Calculated properties

formula & space group & theory & remark & position of the strongest Raman peak between 150 and 450 cm⁻¹ (HSE06) [cm-1] \\
\hline
tetragonal CuAg$_3$S$_2$ & I4$_1$/a & HSE06 & with a line 92% as strong at 187 cm⁻¹ & 310 \\